Simulation summary

## amorphous Hf0.5Mg0.5O1.29N0.14 deposited on 3C-SiC
r2SCAN results
remark: a learned potential made the glass; this method failed its lab check
insulator density: 6.862 g/cm³
insulator's optical permittivity: 3.842